r2SCAN meta-GGA predicts that Y2AlSi2 (Immm) has a ρλ figure of merit along the worst transport axis of 26.1 ×10⁻¹⁶ Ω m². r2SCAN meta-GGA gives MnGeN2 (Pna21) (at 300 K) a lattice thermal conductivity (k_L) of 42 W m-1 K-1, a monoisotopic lattice thermal conductivity of 44 W m-1 K-1, a lattice thermal conductivity at a grain size of 100 nm of 14 W m-1 K-1, a lattice thermal diffusivity of 17 mm²/s, a C_V of 2.53 MJ/(m³ K) and a heat-capacity-weighted anharmonic linewidth (% of frequency) of 0.69. r2SCAN meta-GGA predicts that N on O's site next to Ta on Hf's site in monoclinic HfO2 (P21/c) (remark: N_O–Ta_Hf(+6) has rearranged away from the named sites; N_O–Ta_Hf(+6) may not be converged; the host may rearrange around N_O–Ta_Hf(+5)) has a trap level E_t − E_v (6+/5+) of -0.44 eV. r2SCAN, from the optical spectrum gives Na4Bi3 (Immm) a plasma frequency of the Drude term of 5.16 eV. r2SCAN meta-GGA gives CaZn2Ti2O7 (Imm2) (at 300 K) a median mean free path of heat carriers of 22 nm, a median group velocity of heat-carrying phonons of 3.2 km/s and a median phonon lifetime (heat-carrying modes) of 6.4 ps. r2SCAN meta-GGA predicts that Pd5Mg (P-62m) (remark: without LO-TO splitting) has a highest-frequency Γ mode without LO–TO splitting of 253 cm^-1. r2SCAN meta-GGA gives Ta2LaO6 (C2/m) a lightness in the CIE L*a*b* color space of 44, an a* (CIELAB colour) of 5, a b* value of 0.00 and a CIELAB chroma C* of 5. r2SCAN meta-GGA gives Au2Ag5Ba4 (P2/m) an ε_1 at 633 nm of -4.9 and an ε_2 at 633 nm of 12. r2SCAN+rVV10 predicts that AuCsPSe2S (C2/m) has a cell volume per atom of 29 A^3/atom. r2SCAN meta-GGA predicts that YPt3Zn2 (P63/mmc) has an average Bader charge of Y of 1.86 e, an average Bader charge of Pt of -0.96 e and an average Bader charge of Zn of 0.51 e. HSE06 hybrid DFT predicts that a gallium vacancy (V_Ga) in Ga2Na8O7 (P2_1/c) (4e site (0.19, 0.72, 0.15)) (remark: further charges may be stable) has a trap level E_t − E_v (3+/2+) of 0.07 eV, a trap depth E_c − E_t (3+/2+) of 3.91 eV, a trap level E_t − E_v (2+/+) of 0.52 eV, a trap depth E_c − E_t (2+/+) of 3.46 eV, a trap level E_t − E_v (+/-) of 1.81 eV and a trap depth E_c − E_t (+/-) of 2.17 eV. r2SCAN+U gives Co2Na3SbO6 (C2/m) (calculated at 600 K) a frequency at 50% cumulative lattice thermal conductivity of 84 cm^-1 and a frequency at 90% cumulative lattice thermal conductivity of 219 cm^-1.